Calculated properties

2H-MoS2 (space group P63/mmc), V on Mo's site, in the growth that favours it most by r2SCAN+rVV10 with HSE06 band edges -> formation energy with the Fermi level at midgap -0.26 eV
monoclinic C14H17NO3S (space group #4) by r2SCAN+rVV10 -> 2p orbital population per N atom (occupied states) 4.0, N 2p-band center vs. VBM (occupied states) -7.42 eV, 3p orbital population per S atom (occupied states) 1.4, S 3p-band center vs. VBM (occupied states) -6.04 eV
hexagonal Sr3Co(CN)3 (space group #176), p-type conduction by r2SCAN + SOC (remark: The undoped crystal's own electrons and holes change the coefficient by 10 μV/K or more up to 10¹⁸ per cm³ at 900 K, and the second set's often at heavier doping and lower temperature too. Those values hang on the gap, and on giving electrons and holes the same relaxation time. r2SCAN usually makes a gap too narrow. HSE06 gives these bands a gap of 1.68 eV) -> maximum power factor per unit relaxation time (PF/τ) at 300 K 19 ×10¹⁰ W/(m K² s), maximum power factor per unit relaxation time (PF/τ) at 600 K 24 ×10¹⁰ W/(m K² s), maximum power factor per unit relaxation time (PF/τ) at 900 K 24 ×10¹⁰ W/(m K² s)
YMnAl3 (space group Pm-3m) by PET-OMat-S (machine-learned potential) -> longitudinal wave velocity of the polycrystalline aggregate 5.910 km s⁻¹, transverse sound velocity vt of the polycrystalline aggregate 3.304 km s⁻¹, elastic Debye temperature θD 411.7 K